Computed values

According to r2SCAN+U, MoNbO₆V [#15] has a formation energy of -2.50 eV per atom. According to r2SCAN+rVV10, AsLaMg₂S₅ [#2] has a formation energy of -1.47 eV per atom. According to r2SCAN+rVV10, Ga₂S₃ [#167] has a formation energy of -0.66 eV per atom. Measurements on Ga2S3 (Cc) find a formation enthalpy of -122.8 kcal/mol (298 K). According to r2SCAN, Hg₅Se₅TeZn [#25] has a formation energy of -0.30 eV per atom.